First-principles data

Calculations on the (10-12) surface plane of MgNi₃O₇ [P6₃] (spin-restricted) with r²SCAN (remark: may be polar) yield a surface energy of 1.41 J/m2.
Calculations on the (113) surface of TiNb2 [Fmmm] with r²SCAN+rVV10 yield a surface energy of 2.35 J/m2.
With r²SCAN, we obtain for the (10-12) surface plane of SrMg₅P₄ [P-3m1] (top layer Mg, then Mg and P) a surface energy of 0.62 J/m2.
With r²SCAN+rVV10, we obtain for the (001) surface of InPO4·H2O [P-1] a surface energy of 0.57 J/m2.
With r²SCAN, we obtain for the (210) surface of FeB-type HfSi [Pnma] a surface energy of 1.58 J/m2.
Calculations on the (10-10) surface plane of InAl₃Sb₄ [P3m1] with r²SCAN+rVV10 yield a surface energy of 0.60 J/m2.
With r²SCAN, we obtain for the (2 1 1) surface plane of Hf₂NbSi₂ [P4/mbm] a surface energy of 2.26 J/m2.
With r²SCAN, we obtain for the (1 2 1) surface plane of MgZr₅Ru₆ [Immm] a surface energy of 2.47 J/m2.
Calculations on the (11-1) surface of ZrMoO4 [P2/c] with r²SCAN+rVV10 yield a surface energy of 1.34 J/m2.
With r²SCAN, we obtain for the (011) surface of La2Pd4Cu3 [Cmce] a surface energy of 1.25 J/m2.
Calculations on the (1 0 1) surface plane of PbCd₂O₄ [Pbam] with r²SCAN yield a surface energy of 0.95 J/m2.
With r²SCAN, we obtain for the (0 1 0) surface plane of YPtCu [Cmcm] a surface energy of 1.37 J/m2.
With r²SCAN, we obtain for the (0001) surface of Zr2Co2GeTe [R3m] (no spin) (remark: may be polar) a surface energy of 1.53 J/m2.
Calculations on the (10-10) surface of ScAl3Se6 [P-31c] with r²SCAN (remark: may be polar) yield a surface energy of 0.46 J/m2.
With GGA-PBEsol, we obtain for the (1 0 -1) surface plane of ZnTa₂O₆ [C2] a surface energy of 0.64 J/m2.
Calculations on the (1 0 -2) surface plane of alacranite (As₈S₉) [P2/c] with r²SCAN+rVV10 yield a surface energy of 0.20 J/m2.
Calculations on the (1 0 0) surface plane of HfZrBi [Pnma] (t_film = 11.2 Å) with GGA-PBEsol yield a surface energy of 1.78 J/m2.
Calculations on the (0 1 1) surface plane of Ba₃Si₄P₆ [P2₁/m] (top layer 2 Ba, then Si) with r²SCAN yield a surface energy of 0.61 J/m2.
With HSE, we obtain for the (100) surface of Zr2PtGa2 [P4/mbm] (6.5 Å film) (remark: doubtful: it includes the strain energy of another functional's geometry) a surface energy of 2.07 J/m2.
Calculations on the (0 0 1) surface plane of Ca₄MnGe [P4/nmm] with r²SCAN yield a surface energy of 0.44 J/m2.
With r²SCAN, we obtain for the (3-1-21) surface plane of V₁₂Ni₃Ga₄N₄S [R3] (spin-restricted) a surface energy of 2.44 J/m2.
Calculations on the (1 3 1) surface plane of HfMnB₃ [Cmcm] (spin-restricted) with r²SCAN yield a surface energy of 2.61 J/m2.
With r²SCAN, we obtain for the (121) surface of Fe4Pt [I4/m] a surface energy of 2.27 J/m2.
With r²SCAN, we obtain for the (101) surface of LuMn2Al4 [I4/mmm] a surface energy of 1.52 J/m2.